- PrBa2SbO6 (No. 225): DFT (r2SCAN) (remark: 4f levels left out) pressure derivative of the band gap 80.0 meV/GPa, calculated band-gap deformation potential dE_g/d ln V -10.8 eV, calculated logarithmic volume derivative of the minimum direct bandgap -10.8 eV, B 135 GPa
- BiMgBa2Sb (No. 36), Li dopant on a Mg site: r2SCAN+rVV10 with HSE06 band edges E(0/-1) - E_VBM 0.02 eV, E_CBM - E(0/-1) 1.17 eV
- Ga2InNi (No. 63): DFT (r2SCAN) plasma frequency 5.68 eV, r.m.s. Fermi speed 8.63 ×10⁵ m/s, λ × ρ0 13.8 ×10⁻¹⁶ Ω m², lowest plasma frequency ωp 5.34 eV, largest principal plasma frequency 6.11 eV, ρλ product along the best axis 11.5 ×10⁻¹⁶ Ω m²
- Y8V7O28(PO4) (I-4): B3LYP calculated bandgap 4.7 eV
- AuPt2Pd9 (No. 123): DFT (r2SCAN) ρλ along the worst axis 7.87 ×10⁻¹⁶ Ω m², transport spin polarization Pt 7 %
- AgAlSnS4 (C2), on the lattice of AgAlGeS4: rSCAN calculated smallest direct gap 1.438 eV
- Sn2YCa (No. 26): DFT (r2SCAN) average interband contribution to Im(ε) in the 800–2500 nm range 16
- Cu2ZnBr2I2 (P1): DFT (r2SCAN) (remark: without LO-TO splitting) highest Γ-point phonon frequency 195 cm⁻¹
- ZnPtPdZr (No. 216): DFT (r2SCAN) reflectance at 450 nm 38 %, reflectance at 550 nm 34 %, reflectance at 633 nm 46 %, reflectance at 650 nm 48 %
- Pt3TaMg2 (No. 123): HISS near-Fermi-level density of states (DOS, window half-width ≈ 0.2 eV) 0.321 states/eV per atom
- RhTe2/HfS2 monolayer: r2SCAN+rVV10 work of separation without relaxation 0.268 J/m^2, interlayer distance 3.36 angstrom, WF of the contact 5.18 eV, vacuum level change (sheet-covered minus bare surface) 0.0406 eV
- Zn2TlNaP2 (No. 164): MS-B86bl ΔHf -0.2 eV/atom
- Na3AsF6 (No. 14): DFT (r2SCAN) distance to the convex hull 69 meV atom⁻¹, cohesive energy 3.76 eV/atom, ρ_calc 3.26 g/cm^3
- Cd3BeO4 (Pmn21), at 300 K: DFT (r2SCAN) median mean free path (MFP) of heat-conducting phonons 32 nm, median phonon group velocity (heat-carrying modes) 1.9 km/s, median lifetime of heat-carrying phonons 15 ps
- Ga5Sc4Y (No. 123): DFT (r2SCAN) ⟨V_Bader⟩(Y) 17.0 Å3, ⟨V_Bader⟩(Sc) 12.3 Å3, ⟨V_Bader⟩(Ga) 25.6 Å3
- Ni2Fe7 (No. 164), ε_biax = +3.6% in the (0001) plane: HISS (remark: doubtful: the cells may be in different spin or electronic states, so their differences needn't come from the stated change) near-Fermi-level density of states (DOS, window half-width ≈ 0.2 eV) 0.240 states/eV per atom, spin polarisation in the vicinity of the Fermi level -18.11 %, maximum local spin moment 3.233 μB